Computed values

| crystal | space group | method | remark | result |
|---|---|---|---|---|
| NiFe2Co | I4/mmm | MACE-MPA-0 (machine-learned potential) | - | unit-cell volume 91.94 Å³; number of formula units Z 2 |
| CoRuSi<sub>4</sub> | C2/m, no. 12 | DFT-PBEsol | - | unit-cell volume 321.9 Å³; number of atoms in the cell 24 |
| Cu<sub>2</sub>La | I4<sub>1</sub>/amd, no. 141 | DFT (r2SCAN) | - | unit-cell volume (12 atoms) 250.2 Å³ |
| Se<sub>3</sub>V<sub>2</sub> | P-31c, no. 163 | PET-OMat-S (machine-learned potential) | - | unit-cell volume (Z = 4) 382.7 Å³ |
| Ag<sub>2</sub>CdSnTe<sub>4</sub> | I-42m, no. 121 | hybrid DFT (HSE06) | - | unit-cell volume (Z = 2) 545.7 Å³ |
| O<sub>2</sub>Sr | Immm, no. 71 | DFT (r2SCAN) | - | unit-cell volume 364.6 Å³; number of formula units Z 8 |
| BaSe | P6<sub>3</sub>/mmc, no. 194 | hybrid DFT (HSE06) | - | unit-cell volume (Z = 2) 147.3 Å³ |
| AlGaPS | P-3m1, no. 164 | optB86b-vdW | - | unit-cell volume 169.8 Å³; number of atoms in the cell 8 |
| Cl<sub>5</sub>NbORb<sub>2</sub> | I4mm, no. 107 | DFT (r2SCAN) | - | unit-cell volume (18 atoms) 500.4 Å³ |
| AsC<sub>2</sub>Mn<sub>4</sub>Sn | P-6m2, no. 187 | PET-OMat-S (machine-learned potential) | not the ground state | unit-cell volume (Z = 1) 96.25 Å³; volume per atom 12.03 Å³ |
| CsInTe<sub>2</sub> | C2/c, no. 15 | r2SCAN0 | - | unit-cell volume (64 atoms) 2805 Å³ |
| CLaSi<sub>2</sub>Ti<sub>2</sub> | P4/mmm, no. 123 | BEEF-vdW | - | unit-cell volume 101.8 Å³; number of atoms in the cell 6 |
| As<sub>7</sub>K<sub>3</sub> | P-3, no. 147 | DFT-PBE | - | unit-cell volume 726.6 Å³; number of atoms in the cell 20; volume per atom 36.33 Å³ |
| ScSF | P63/mmc | AM05 | - | unit-cell volume 84.95 Å³; number of atoms in the cell 6 |
| NaSb | P2<sub>1</sub>/c, no. 14 | PET-MAD-S 1.6+D3(BJ) (machine-learned potential) | - | unit-cell volume 454.3 Å³; number of atoms in the cell 16 |
| LuSc2Sn3O6 | C2/m | DFT-PBEsol | - | unit-cell volume 365.4 Å³; number of atoms in the cell 24 |